compound, symmetry, system, method, remark, result
PdPtSb4, P21/c, -, r2SCAN, -, reflectance at 450 nm 60 %; reflectance at 550 nm 60 %; reflectance at 633 nm 60 %; reflectance at 650 nm 59 %
Mg3O8V2, Cmce, electron carriers, HSE06 + spin-orbit coupling, "The electrons are so heavy that they may hop rather than move in bands, which the calculation assumes", Seebeck coefficient at 600 K and a carrier concentration of 1e+18 cm⁻³ -823 μV K⁻¹; Seebeck coefficient at 600 K and a carrier concentration of 1e+19 cm⁻³ -624 μV K⁻¹; Seebeck coefficient at 600 K and a carrier concentration of 1e+20 cm⁻³ -426 μV K⁻¹; Seebeck coefficient at 600 K and a carrier concentration of 1e+21 cm⁻³ -230 μV K⁻¹
CrN4TiZr2, Imma, -, PBEsol+DMFT, -, largest screened d-shell local moment in the paramagnetic phase 1.974 μB; instantaneous d-shell moment (maximum over sites) 2.494 μB
Ge2La6SbTe3, C2/m, -, r2SCAN+rVV10, -, DOS(E_F) (with SOC) 0.23 per eV per atom
CCo2La2Sn2, C2/m, -, r2SCAN, -, real part of the dielectric constant at a wavelength of 633 nm 2.6; imaginary part of the dielectric constant at a wavelength of 633 nm 16
TaZn8Zr3, R3m, -, r2SCAN, -, DOS(E_F) (with SOC) 0.40 per eV per atom; SOC-corrected cohesive energy 3.30 eV per atom
non-crystalline La40O60, -, carbon interstitial defect, HSE06, this method failed its lab check; a learned potential made the glass, site-to-site spread (1σ) of the (+2/0) transition level above the valence band maximum 0.09 eV; site-to-site spread (1σ) of the (-1/-3) transition level above the valence band maximum 0.18 eV; site-to-site spread (1σ) of the (-2/-4) transition level above the valence band maximum 0.26 eV; site-to-site spread (1σ) of the (+2/-2) transition level above the valence band maximum 0.11 eV; site-to-site spread (1σ) of the (+2/-3) transition level above the valence band maximum 0.17 eV
Ru(0001)/Sr-terminated SrVO3(001), -, -, r2SCAN+rVV10, -, interfacial cleavage energy 1.25 J/m^2; adhesion energy W_ad (capped at twice the metal's surface energy) 1.25 J/m^2; Young's contact angle 128 deg
BaLiO3Y, Cmcm, -, r2SCAN shifted to the HSE06 gap, -, long-wavelength limit of the optical refractive index n_∞ 1.89; clamped-ion dielectric permittivity ε(∞) 3.58; 589 nm refractive index 1.92; long-wavelength refractive-index anisotropy 0.044; 589 nm birefringence 0.047; ν_d 41
B4NpO12Sc3, C2, -, r2SCAN, -, conduction-band effective mass at 2° from the c axis 22 m_0
CoPdY2, P4/mmm, -, r2SCAN, -, reflectance at 450 nm 48 %; reflectance at 550 nm 48 %; reflectance at 633 nm 49 %; reflectance at 650 nm 49 %
Pb2(OH)2BrCl, Cm, -, r2SCAN, -, volume per atom 18.6 A^3/atom
Ge3K2Sr14Te9, R3, -, HSE06, -, calculated bandgap energy 1.62 eV
AlV3, P4/mmm, -, r2SCAN, -, volume-normalised absorption cross-section of a small spherical particle in water over 400–700 nm 11 μm²/μm³; volume-normalised absorption cross-section of a small spherical particle in water over 700–1350 nm 3.5 μm²/μm³
AgP2ScSe6, P-31c, -, r2SCAN+rVV10, -, electric field gradient (EFG) V_zz at silver nuclei -1.23 ×10²¹ V/m²; asymmetry parameter of the electric field gradient at Ag 0.00; electric field gradient (EFG) V_zz at scandium nuclei -1.59 ×10²¹ V/m²; asymmetry parameter of the electric field gradient at Sc 0.00; Sc NQCC (absolute value) 8.47 MHz; highest nuclear quadrupole resonance frequency of scandium 1.81 MHz
AgCrF4, P21/c, -, HSE06, -, largest absolute integrated magnetization in any Cr atomic sphere 2.41 μB
"a-HfO2 with a crystalline MoYN2 overlayer, interfacial oxygen 2 nm⁻²", -, -, r2SCAN, a learned potential made the glass; this method failed its lab check, gate electrode EWF 3.883 eV
C6H13NO3, P-1, -, r2SCAN+rVV10 shifted to the HSE06 gap, -, long-wavelength limit of the optical refractive index n_∞ 1.56; clamped-ion dielectric permittivity ε(∞) 2.44; 589 nm refractive index 1.57; long-wavelength refractive-index anisotropy 0.082; 589 nm birefringence 0.088; ν_d 69
O as an interstitial at the interface of NiSi(100) on Si(111), -, 1.3×10¹⁴ per cm², HSE06, another sort of site lies lower; the contact is strongly strained; an idealized interface; the same calculation in r2SCAN failed its lab check, segregation energy relative to bulk silicon -0.36 eV; E(solute at interface) − E(solute in bulk NiSi) -2.79 eV; impurity energy in bulk NiSi relative to bulk silicon 2.43 eV
TiAl3(001) (I4/mmm) with a HfGe2(010) (Cmcm) overlayer, -, -, r2SCAN+rVV10, -, work of separation (WoS) 4.07 J/m^2; shortest film–substrate distance 2.74 Å; V_CPD 0.83 eV
SrFeCoP2, I-4m2, -, HSE03, -, calculated bandgap energy 0.00 eV
Ag2Bi2Ca2S3Se3, Pm, at the lattice parameters of Sr2Ag2Bi2Se3S3, HSE06, -, calculated bandgap energy 1.62 eV
S4VZr, Cm, at the lattice parameters of ZrMoS4, LDA, -, D(E) averaged from about 0.2 eV below to about 0.2 eV above E_F 0.582 states/eV per atom; degree of spin polarisation around E_F 21.52 %; maximum local spin moment 0.784 μB
LiSeH·H2O, C2/m, -, r2SCAN+rVV10, -, electric field gradient (EFG) V_zz at lithium nuclei -0.127 ×10²¹ V/m²; asymmetry parameter of the electric field gradient at Li 0.30; Li NQCC (absolute value) 0.123 MHz; highest nuclear quadrupole resonance frequency of lithium 0.063 MHz; electric field gradient (EFG) V_zz at oxygen nuclei -11.6 ×10²¹ V/m²; asymmetry parameter of the electric field gradient at O 0.93
Fe3Ni, P2/m, under uniaxial strain of +2% in the [100] direction, LDA (VWN), -, net magnetic moment μ 1.99 μB per atom
α-CaF2, -, fluorine self-interstitial neighboring the fluorine self-interstitial, r2SCAN, -, pairing energy for F_i⁰ + F_i⁰ → (F_i–F_i)⁰ (positive = bound) 0.13 eV; pairing energy for F_i⁻¹ + F_i⁰ → (F_i–F_i)⁻¹ (positive = bound) 0.10 eV; pairing energy for F_i⁻¹ + F_i⁻¹ → (F_i–F_i)⁻² (positive = bound) -0.22 eV
BiLaO6Sn2, R-3, -, r2SCAN, -, calculated minimum direct energy gap 1.689 eV
CaZnGe, P63/mmc, -, HISS, without LO-TO splitting, top zone-centre optical mode 243 1/cm
F6GdY, P-6, -, r2SCAN, -, paramagnetic Curie temperature θ_p -0.53 K
C2Nb4PSn(11-20) surface, P-6m2, 6.5 Å thick, HSE06, -, calculated bandgap energy 0.00 eV
TlCo3O6, Cmcm, -, r2SCAN, -, net magnetic moment μ 0.00 μB per atom
C8H20N2O2Sn, Aea2, -, r2SCAN+rVV10 shifted to the HSE06 gap, -, long-wavelength limit of the optical refractive index n_∞ 1.66; clamped-ion dielectric permittivity ε(∞) 2.77; 589 nm refractive index 1.69; long-wavelength refractive-index anisotropy 0.033; 589 nm birefringence 0.041; ν_d 32